We ran SevenNet-0 (machine-learned potential) on AuCoAs (P-62m) (remark: doubtful: it relaxed to a cell whose proportions differ from the given one's by over 8%) and found that its cell volume (Z = 3) is 144.2 Å³. When SrNi9 (P-1) is calculated with r²SCAN, the conventional cell volume (Z = 2) is 293.4 Å³. When ScZr8 (P6/mmm) is calculated with PET-MAD-S 1.6 (machine-learned potential), the conventional cell volume (9 atoms) is 209.5 Å³. When (BF3)2(PF3) (P3m1) is calculated with r²SCAN+rVV10, the unit cell volume is 199.3 Å³, the number of formula units Z is 1 and the volume per atom is 16.61 Å³. When Ba6BiP3 (P21/m) is calculated with r²SCAN+rVV10, the volume of the unit cell (Z = 2) is 803.0 Å³. When neodymium niobate (NdNbO4) (P21/c) is calculated with r²SCAN, the unit cell volume is 319.4 Å³ and the number of formula units Z is 4. When Fe6SnPb5 (Imm2) is calculated with GGA-PBEsol, the unit-cell volume is 450.7 Å³ and the number of atoms in the cell is 24. When La3In2 (Immm) is calculated with PET-OMat-S (machine-learned potential), the unit cell volume is 326.0 Å³ and the number of atoms in the cell is 10. We ran r²SCAN+rVV10 on Y2TiO3(O2)2 (Pnma) and found that its volume of the unit cell (Z = 4) is 458.8 Å³ and its volume per atom is 11.47 Å³. When SrPd2P2 (I4/mmm) is calculated with r²SCAN, the volume of the conventional unit cell (10 atoms) is 176.4 Å³ and the volume per atom is 17.64 Å³. We ran PET-MAD-S 1.6 (machine-learned potential) on Cs2NaAsCl6 (Fm-3m) and found that its unit cell volume is 1165 Å³, its number of atoms in the cell is 40 and its volume per atom is 29.11 Å³. When HfZrAsP (R3m) is calculated with N12, the unit-cell volume (hexagonal axes) is 216.0 Å³ and the number of formula units Z is 3. We ran r²SCAN+U on NiFe(PO4)2 (R3) and found that its volume of the unit cell (hexagonal axes) is 1264 Å³ and its number of formula units Z is 9. We ran PBE0 on In4Al4P3As5 (Cm) and found that its unit cell volume is 781.5 Å³, its number of formula units Z is 2 and its volume per atom is 24.42 Å³. We ran HISS+SOC on LaScNi2Ga2 (P-3m1) and found that its unit cell volume (Z = 1) is 109.8 Å³. We ran GGA-PBEsol on V5Ta3 (P4/mmm) and found that its unit cell volume (8 atoms) is 118.1 Å³. We ran r²SCAN+rVV10 on BaGaAs (Cm) and found that its cell volume is 341.9 Å³, its number of formula units Z is 4 and its volume per atom is 28.49 Å³. We ran GGA-PBE on 3C-SiC (F-43m) and found that its cell volume (8 atoms) is 83.80 Å³ and its volume per atom is 10.47 Å³. When Be2AsI (P3m1) is calculated with LDA, the unit cell volume (4 atoms) is 82.78 Å³ and the volume per atom is 20.69 Å³. We ran GGA-PBEsol on SrSbH (P4/nmm) and found that its unit cell volume (6 atoms) is 149.2 Å³. We ran r²SCAN on ZnTi2Se4 (Fd-3m) and found that its volume of the conventional unit cell is 1228 Å³ and its number of atoms in the cell is 56. When Na2GeOsO6 (P21/c) is calculated with r²SCAN, the cell volume V (20 atoms) is 205.0 Å³. We ran HSE06+D3 on Zr2S3Se (C2/m) and found that its unit cell volume is 590.5 Å³ and its number of formula units Z is 4. We ran HSE06 on Sc3HfCu2 (P4/mmm) and found that its volume of the unit cell (Z = 1) is 116.8 Å³.